Calculated properties

We ran DFT (r2SCAN) on CaIrSiO6 (space group P-31c) and found that its electric field gradient V_zz at O is 6.96 ×10²¹ V/m², its η of the EFG at O is 0.33, its O quadrupolar coupling magnitude is 4.31 MHz and its O NQR frequency ν_NQR (highest line) is 1.27 MHz.
When C₂₂H₂₀B₂F₈N₄ (space group P-1) is calculated with r2SCAN+rVV10, the electric field gradient V_zz at B is 0.071 ×10²¹ V/m², the η of the EFG at B is 0.26, the B quadrupolar coupling magnitude is 0.070 MHz and the B NQR frequency ν_NQR (highest line) is 0.035 MHz.